compound & symmetry & method & remark & enthalpy of mixing ΔH$_{mix}$ from the I4/mmm end members SrCaSb and BaCaSb [meV/atom] \\
\hline
orthorhombic Ca$_4$Sr$_3$BaSb$_4$ & Amm2, #38 & AM05 & doubtful: it includes the strain energy of another functional's geometry & 4.219 \\